Formula  Method  Remark  Result
Im-3m Ir3Ge7(110) on Fm-3m PbSe(110)  r2SCAN+rVV10 with HSE06 band edges  this method failed a lab check: a barrier's change between two metals on one substrate  Schottky barrier Φp 0.23 eV
largely disordered Be3Ti in contact with a-Al2O3, with 7 O/nm² at the interface  r2SCAN with HSE06 band edges  a learned potential made the glass; doubtful  Schottky barrier Φp 4.608 eV
a-Al0.5La0.5O1.29N0.14/GaN interface  r2SCAN with hybrid band edges  a learned potential made the glass  valence band lineup (semiconductor measured from the insulator) -0.148 eV
largely disordered TiTl in contact with a-Al2O3, with 4.5 O/nm² at the interface  r2SCAN with HSE06 band edges  a learned potential made the glass; doubtful  Schottky barrier Φp 4.286 eV
Hf3In on amorphous ZrO2  r2SCAN with HSE06 band edges  a learned potential made the glass; doubtful  Schottky barrier Φp 4.267 eV
a-Ge0.8B0.2O1.9/4H-SiC interface  r2SCAN with hybrid band edges  a learned potential made the glass  valence band lineup (semiconductor measured from the insulator) 3.801 eV
largely disordered NiZr on amorphous ZrO2  r2SCAN with HSE06 band edges  a learned potential made the glass; doubtful  Schottky barrier Φp 4.182 eV
Ni3Al in contact with a-SiO2  r2SCAN with HSE06 band edges  a learned potential made the glass; doubtful  Schottky barrier Φp 4.858 eV
Pm-3n V3Ge(111) on I4/mmm Bi2O2Te(112)  r2SCAN+rVV10 with HSE06 band edges  this method failed a lab check: a barrier's change between two metals on one substrate  Schottky barrier Φp 0.748 eV
a-GaScO3/GaN interface  r2SCAN with hybrid band edges  a learned potential made the glass  valence band lineup (semiconductor measured from the insulator) 1.043 eV
crystalline Hf3AlC4 in contact with a-Al2O3, with 2 O/nm² at the interface  r2SCAN with HSE06 band edges  a learned potential made the glass; doubtful  Schottky barrier Φp 4.719 eV
PtW in contact with a-SiO2  r2SCAN with HSE06 band edges  a learned potential made the glass; doubtful  Schottky barrier Φp 4.54 eV
crystalline Ta3Pd on amorphous ZrO2  r2SCAN with HSE06 band edges  a learned potential made the glass; doubtful  Schottky barrier Φp 4.007 eV
a-Ga0.6La0.4O1.5/GaN interface  r2SCAN with hybrid band edges  a learned potential made the glass  valence band lineup (semiconductor measured from the insulator) 0.86 eV
crystalline Mo3Ru on amorphous HfO2 with 4.5 O/nm² between them  r2SCAN with HSE06 band edges  a learned potential made the glass; doubtful  Schottky barrier Φp 3.536 eV
largely disordered Y3Nb in contact with a-Al2O3  r2SCAN with HSE06 band edges  a learned potential made the glass; doubtful  Schottky barrier Φp 5.031 eV
Nb(110)/orthorhombic CsPbBr3(010) interface  r2SCAN+rVV10 with HSE06 band edges  this method failed a lab check: a barrier's change between two metals on one substrate  Schottky barrier Φp 0.85 eV
CdPd in contact with a-HfO2  r2SCAN with HSE06 band edges  a learned potential made the glass; doubtful  Schottky barrier Φp 3.84 eV
Bi2Se3 monolayer/Pt(110) interface  r2SCAN+rVV10 with HSE06 band edges  the sheet didn't stay whole; this method failed a lab check: a barrier's change between two contacts, against spectra  Schottky barrier Φp 1.473 eV
crystalline AlV on amorphous HfSiO4 with 2 O/nm² between them  r2SCAN with HSE06 band edges  a learned potential made the glass; doubtful  Schottky barrier Φp 4.606 eV
monolayer BiOI on Al(111)  r2SCAN+rVV10 with HSE06 band edges  this method failed a lab check: a barrier's change between two contacts, against spectra  Schottky barrier Φp 2.43 eV
Ru3Pt on amorphous Al2O3  r2SCAN with HSE06 band edges  a learned potential made the glass; doubtful  Schottky barrier Φp 3.49 eV
Mo3Y on amorphous ZrO2  r2SCAN with HSE06 band edges  a learned potential made the glass; doubtful  Schottky barrier Φp 4.33 eV
AlPb in contact with a-SiO2  r2SCAN with HSE06 band edges  a learned potential made the glass; doubtful  Schottky barrier Φp 5.40 eV